Computed values

When Mg$_8$RhCu$_2$ (C2/m, no. 12) is calculated with DFT-r2SCAN, the spectral width of the hyperbolic regime is 0.00 eV and the interband ε$_2$ averaged over 800–2500 nm is 44. We ran DFT-r2SCAN on LaRh$_2$Ge$_2$ (P4/nmm, no. 129) and found that its spectral width of the hyperbolic regime is 0.00 eV and its interband ε$_2$ averaged over 800–2500 nm is 40. We ran DFT-r2SCAN on NdPdSn (P-62m) and found that its spectral width of the hyperbolic regime is 0.00 eV and its interband ε$_2$ averaged over 800–2500 nm is 26. When HfTiNbAu (P4mm, no. 99) is calculated with DFT-r2SCAN, the spectral width of the hyperbolic regime is 0.00 eV and the interband ε$_2$ averaged over 800–2500 nm is 39. When Y$_2$ScNiCu$_2$Al$_3$ (Amm2, no. 38) is calculated with DFT-r2SCAN, the spectral width of the hyperbolic regime is 0.00 eV and the interband ε$_2$ averaged over 800–2500 nm is 29. When Y3Ir2PtZn3 (P-62m) is calculated with DFT-r2SCAN, the spectral width of the hyperbolic regime is 0.00 eV and the interband ε$_2$ averaged over 800–2500 nm is 45. We ran DFT-r2SCAN on Mg2NiGa8 (P4/mmm) and found that its spectral width of the hyperbolic regime is 0.00 eV and its interband ε$_2$ averaged over 800–2500 nm is 80. When AuGeSe$_3$ (C2/m, no. 12) is calculated with r2SCAN+rVV10, the spectral width of the hyperbolic regime is 0.33 eV and the interband ε$_2$ averaged over 800–2500 nm is 2.1. We ran DFT-r2SCAN on Ca$_3$AgGa$_2$ (P4/mmm, no. 123) and found that its spectral width of the hyperbolic regime is 0.00 eV and its interband ε$_2$ averaged over 800–2500 nm is 27. When Y$_3$MgIr$_3$Zn$_2$ (Amm2, no. 38) is calculated with DFT-r2SCAN, the spectral width of the hyperbolic regime is 0.00 eV and the interband ε$_2$ averaged over 800–2500 nm is 38. We ran DFT-r2SCAN on AgAl$_5$ (P4/mmm, no. 123) and found that its spectral width of the hyperbolic regime is 0.00 eV and its interband ε$_2$ averaged over 800–2500 nm is 61. We ran DFT-r2SCAN on V$_4$WFe (P4/mmm, no. 123) and found that its spectral width of the hyperbolic regime is 0.00 eV and its interband ε$_2$ averaged over 800–2500 nm is 53. We ran DFT-r2SCAN on LaPt$_2$Ga (Pnma, no. 62) and found that its spectral width of the hyperbolic regime is 0.00 eV and its interband ε$_2$ averaged over 800–2500 nm is 33. When UHfN$_2$ (R-3m, no. 166) is calculated with DFT-r2SCAN, the spectral width of the hyperbolic regime is 0.00 eV and the interband ε$_2$ averaged over 800–2500 nm is 34. We ran DFT-r2SCAN on Pd$_4$Ag (Immm, no. 71) and found that its spectral width of the hyperbolic regime is 0.00 eV and its interband ε$_2$ averaged over 800–2500 nm is 51. When La$_8$Mg$_2$In (C2/m, no. 12) is calculated with DFT-r2SCAN, the spectral width of the hyperbolic regime is 0.00 eV and the interband ε$_2$ averaged over 800–2500 nm is 50. When ZnGa$_3$ (P4/mmm, no. 123) is calculated with DFT-r2SCAN, the spectral width of the hyperbolic regime is 0.00 eV and the interband ε$_2$ averaged over 800–2500 nm is 46. We ran DFT-r2SCAN on Ca2InGa2 (Cmmm) and found that its spectral width of the hyperbolic regime is 0.00 eV and its interband ε$_2$ averaged over 800–2500 nm is 19.